Computed values

r2SCAN+rVV10 predicts that Al2ScAsTe3 (P3m1) has a total magnetic moment per atom of 0.00 μ_B/atom.
GGA-PBEsol gives PdPtSb4 (P4/mmm) a cell volume per atom of 23.3 Å³/atom.